DFT results

We ran HSE06 on tetragonal Al1 Mn1 (space group P4/mmm, tetragonal) (up-up-down spin configuration) (remark: doubtful) and found that its energy relative to the ferromagnetically initialized state is 21.97 meV per Mn atom.